Computed values

B₅PAs₂Sb₂ in I4̄m2, tetragonal; SCAN+rVV10; unit cell volume 296.9 Å³; number of atoms in the cell 20
Hf2CN in P4/mmm; r2SCAN; unit cell volume 48.13 Å³; number of atoms in the cell 4
ScV3O9 in C2/c; r2SCAN; unit cell volume 854.9 Å³; number of formula units Z 4; volume per atom 16.44 Å³
GaAlBi2 in Pmm2; r2SCAN; unit cell volume 385.8 Å³; number of formula units Z 3
ScNb₂Al₄ in I4/mmm, tetragonal; r2SCAN; unit cell volume (14 atoms) 249.3 Å³
MgCuSe₂ in Cm, monoclinic; HSE06; unit cell volume 372.4 Å³; number of atoms in the cell 16; volume per atom 23.27 Å³
Ca2Y4PtAu5 in I4/mmm; r2SCAN; unit cell volume (24 atoms) 550.0 Å³
Mg₂LaAs₂ in P3̄m1, trigonal; r2SCAN; unit cell volume (5 atoms) 120.6 Å³
cubic strontium hafnate in Pm3̄m, cubic; CHGNet 0.3.0 (machine-learned potential); unit cell volume (Z = 1) 71.18 Å³
KLaO₂ in P6₃/mmc, hexagonal; PBE; unit cell volume 152.6 Å³; number of atoms in the cell 8
NaNbO3 in Amm2; r2SCAN; unit cell volume 124.4 Å³; number of atoms in the cell 10
Li₂GeTeO₆ in R3, rhombohedral; r2SCAN+rVV10; unit cell volume (hexagonal axes, 30 atoms) 278.4 Å³; volume per atom 9.280 Å³